Computed values

Mo2Pd5Pt5 (space group C2/m) by r2SCAN -> cell volume (Z = 2) 361.2 Å³
HfTiNi2Si2 (space group R3m) by MACE-MPA-0+D3(BJ) (machine-learned potential) -> cell volume (hexagonal axes, 18 atoms) 265.5 Å³